DFT results

Sc7GaN8 (C2/m), neutral Sc vacancy (site 2 of 4), 32-atom cell / r2SCAN / mean radial shift ⟨Δr⟩ of the defect's first neighbours (negative if inward): 0.128 Å / displacement d_max of the most displaced host atom: 0.220 Å
tetragonal MgPd2Cu (P4/mmm, #123), neutral v_Mg center, 32-atom cell / r2SCAN / mean radial shift ⟨Δr⟩ of the defect's first neighbours (negative if inward): -0.045 Å / displacement d_max of the most displaced host atom: 0.084 Å
Cr2Ir9Ni (P4/mmm), neutral Cr-on-Ir antisite (site 3 of 4), 48-atom cell / r2SCAN (remark: doubtful) / mean radial shift ⟨Δr⟩ of the defect's first neighbours (negative if inward): -0.008 Å / displacement d_max of the most displaced host atom: 0.043 Å
orthorhombic SnSi5CGe5 (Pmm2, #25), neutral C_Sn center, 48-atom cell / r2SCAN / mean radial shift ⟨Δr⟩ of the defect's first neighbours (negative if inward): -0.482 Å / displacement d_max of the most displaced host atom: 0.492 Å
monoclinic In3Ga2P2Sb3 (Cm, #8), neutral Ga_P center (next to 4 In), 30-atom cell / r2SCAN / mean radial shift ⟨Δr⟩ of the defect's first neighbours (negative if inward): 0.004 Å / displacement d_max of the most displaced host atom: 0.065 Å
InSnSe3 (P-1), neutral Se-on-In antisite, 30-atom cell / r2SCAN / mean radial shift ⟨Δr⟩ of the defect's first neighbours (negative if inward): 0.107 Å / displacement d_max of the most displaced host atom: 0.459 Å
monoclinic Mg4LaZn8 (C2/m, #12), neutral v_Zn center (site 2 of 4), 26-atom cell / r2SCAN / mean radial shift ⟨Δr⟩ of the defect's first neighbours (negative if inward): -0.046 Å / displacement d_max of the most displaced host atom: 0.099 Å
trigonal Ba3Ru2NiO9 (P-3m1, #164), neutral Ni_Ru center, 30-atom cell / r2SCAN (remark: not the ground state) / mean radial shift ⟨Δr⟩ of the defect's first neighbours (negative if inward): 0.065 Å / displacement d_max of the most displaced host atom: 0.097 Å
tetragonal ZrTa2Ir9 (P4/mmm, #123), neutral v_Ir center (site 2 of 4), 24-atom cell / r2SCAN / mean radial shift ⟨Δr⟩ of the defect's first neighbours (negative if inward): -0.021 Å / displacement d_max of the most displaced host atom: 0.063 Å